DFT results

Compound, Space group, Method, Unit cell volume (Z = 2) [Å³]
Be2CuGaTe4, I-42m, PET-OMat-S (machine-learned potential), 405.2